First-principles data

- Ba7Al3O2 in Cmmm: PBEsol min. optical phonon freq. at Γ (imag. as negative) 22.80 1/cm
- Cd2MgS3 in P3m1, trigonal, N-on-S substitution (NS) (site 1 of 6), 1 in every 18 substituted: r2SCAN substitutional energy 4.13 eV
- Ti3Y4PbO14 in R-3m, rhombohedral: HSE06 calculated minimum direct band gap 4.22 eV
- Ba2C4O4N4 in P-1, triclinic: r2SCAN slope of Eg versus pressure -16.9 meV/GPa, calculated dE_g/d ln V 0.72 eV, calculated direct band gap deformation potential ∂Eg,dir/∂ln V 0.69 eV, bulk modulus 42.8 GPa
- La2Zn6Ga3 in P-62m: r2SCAN unscreened Drude ħω_p 3.30 eV, lowest bare plasma energy over all polarisations 2.91 eV, lowest plasmon energy 13.15 eV, solar absorptance at zero transmittance 41 %, luminous transmittance T_lum for a 10 nm thin film 18 %, spectral extent of optical hyperbolicity 0.00 eV
- NiAg2F8 in P2_1/c, monoclinic: r2SCAN+U elastic tensor component C46 1.5 GPa
- InLiRb2F6 in Fm-3m, cubic: r2SCAN average electron effective mass 0.70 m0
- Ru2CuO6 in P4_2/mnm, tetragonal, (100) slab, top layer 3 O, then CuRu2: r2SCAN μ_loc (topmost Cu atoms) 0.56 Bohr magnetons
- CdSnBrCl3 in Cmcm: r2SCAN+rVV10 shifted to the HSE06 gap static refractive index n(0) 2.08, electronic dielectric constant 4.34, refractive index at 589 nm 2.18, long-wavelength birefringence 0.100, 589 nm birefringence 0.171, Abbe's number 13
- Cd3ZnO4 in Pmn21, Al on Zn's site, in the growth that favours it most: r2SCAN with HSE06 band edges (remark: further charges may be stable; Its formation energy is below zero at every Fermi level, so either the crystal takes up this defect in bulk, or a competing phase that would limit it isn't listed) formation energy (charge +1, Fermi level at VBM) -2.24 eV
- tetragonal CdSnAs2 (100)/tetragonal InGaAs2 (001) [zincblende (100)] heterostructure, lattice match 4: r2SCAN+rVV10 with dielectric-dependent hybrid r2SCAN band edges (remark: not checked against measurements) valence-band edge of the film above that of the substrate 0.01 eV, conduction-band edge of the film above that of the substrate -0.39 eV
- PbS2 in Pa-3: r2SCAN+rVV10 ΔHf -0.37 eV per atom
- NiAgScMg in F-43m, cubic: PET-OMat-S (machine-learned potential) ΔHf -0.27 eV per atom
- YSn2Ge in P4/mmm: r2SCAN density of states at the Fermi level with spin-orbit coupling 0.50 per eV per atom
- BaCdOTe in P63mc: PET-OMAD-S+D3(BJ) (machine-learned potential) min. optical phonon freq. at Γ (imag. as negative) 40.91 1/cm, isotropic average of the lattice thermal conductivity tensor at 300 K 2.113 W/mK, κph(300 K) perpendicular to the c axis 2.412 W/mK, κph ∥ c at 300 K 1.514 W/mK, mean phonon thermal conductivity κph at 300 K, excluding phonon-isotope scattering 2.128 W/mK
- Mg4RhAu in P4/mmm, on the lattice of Mg4RhCu: LDA calculated electronic band gap 0.00 eV
- RbHBrF in Cm, monoclinic: r2SCAN+rVV10 Vzz at the Rb nucleus 2.97 ×10²¹ V/m², EFG asymmetry parameter η at the Rb site 0.17, Rb quadrupolar coupling constant CQ (absolute value) 9.58 MHz, highest zero-field quadrupole resonance frequency of the Rb nuclei 4.81 MHz, Vzz at the H nucleus 2.81 ×10²¹ V/m², EFG asymmetry parameter η at the H site 0.04
- YAgRbCl6 in C2, monoclinic: r2SCAN+rVV10 shifted to the HSE06 gap calculated absorption onset relative to the band gap 0.12 eV, photon energy hν at the 10 per micron onset of direct absorption 2.54 eV, α at 589 nm (direct transitions only) 0.28 per μm, theoretical maximum power conversion efficiency of a 0.5 μm thick solar cell from direct absorption 13.8 %
- BiAg3S2Te2 in C2, monoclinic: r2SCAN (remark: without LO-TO splitting) maximum zone-center phonon frequency (no LO-TO splitting) 240 1/cm
- Fr2RbAsI6 in Fm-3m: r2SCAN+rVV10 electron DOS effective mass 1.0 m0, effective density of states in the conduction band at 300 K 2.7e+19 per cm³, energy separation between the two lowest conduction bands 0.51 eV, hole effective mass mp* 1.8 m0, hole DOS mass mdh 6.5 m0, NV (300 K) 4.1e+20 per cm³
- Al2Pt3NiY2 in P3m1, trigonal: r2SCAN ε2^inter(3 eV) 9.5, ε2^inter(5 eV) 6.7
- Ag4TeS5 in I4/m: r2SCAN+rVV10 ΔHf -0.06 eV per atom
- C4H3BF2LiNO4 in Pnma, orthorhombic: r2SCAN+rVV10 shifted to the HSE06 gap photon energy hν at the 1 per micron onset of direct absorption 6.53 eV, calculated absorption onset relative to the band gap 0.84 eV, photon energy hν at the 10 per micron onset of direct absorption 6.72 eV, α at 589 nm (direct transitions only) 0.00 per μm, theoretical maximum power conversion efficiency of a 0.5 μm thick solar cell from direct absorption 0.0 %
- Co2ClF3 in P-1, triclinic: r2SCAN+U+rVV10 calculated electronic band gap 2.77 eV
- AlZrSe in P4/nmm, tetragonal: HSE06 volume per atom 19.6 Å^3/atom
- Zn3Ag9Ba in C2/m, monoclinic: r2SCAN rigidity modulus 21.6 GPa, Young's modulus 59.2 GPa, Poisson's ratio σ 0.37, mass density 8.87 g/cm^3, bulk modulus 76.0 GPa, universal anisotropy factor AU 0.71
- ordered AlSb0.5As0.5 in I-42d, tetragonal, Mg-on-Al substitution (MgAl): DD-RSH-CAM (0/−) defect level above the top of the valence band 0.04 eV, (0/−) defect level below the bottom of the conduction band 1.87 eV
- cubic BiNa3, mobile holes (h⁺): r2SCAN + spin-orbit coupling (remark: The undoped crystal's own electrons and holes change the coefficient by 10 μV/K or more up to 10¹⁹ per cm³ at 300 K, up to 10²⁰ at 600 K and up to 10²⁰ at 900 K, and the second set's often at heavier doping and lower temperature too. Those values, of which some even have their sign reversed, hang on the gap, and on giving electrons and holes the same relaxation time. r2SCAN can close a real gap. HSE06 gives these bands no gap) S at carrier concentration 1e+18 cm⁻³ and T = 300 K -49 μV K⁻¹, S at carrier concentration 1e+19 cm⁻³ and T = 300 K 142 μV K⁻¹, S at carrier concentration 1e+20 cm⁻³ and T = 300 K 140 μV K⁻¹, S at carrier concentration 1e+21 cm⁻³ and T = 300 K 49 μV K⁻¹
- InB3P2Sb2 in C2, monoclinic: MACE-MPA-0 (machine-learned potential) Debye temperature from elastic constants 291.1 K
- Zr5Ge1.5Ga1.5 in P6_3/mcm, hexagonal, randomly mixed alloy: r2SCAN volume per atom 20.1 Å^3/atom
- Ni3Fe5B4 in Amm2, orthorhombic, neutral Fe vacancy (VFe) (site 1 of 4), simulation box of 36 atoms: HSE06 mean density of states in a window of roughly ±0.4 eV centred on EF 0.281 states/eV per atom, spin polarization around the Fermi energy -23.34 %, net spin magnetization integrated over the cell 40.04 Bohr magnetons, highest spin moment of any atom 3.110 Bohr magnetons
- MoSeS in P-6m2, hexagonal, Mn-on-Mo substitution (MnMo), 1d (1/3, 2/3, z) with z = 0.5: r2SCAN+rVV10 with HSE06 band edges 0–0 transition energy for electron capture starting from charge state +1 0.59 eV, relaxation energy for electron capture in charge state +1 0.11 eV, average phonon energy for electron capture in charge state +1 26 meV, peak emission energy Eem for electron capture at charge +1 (if radiative) 0.49 eV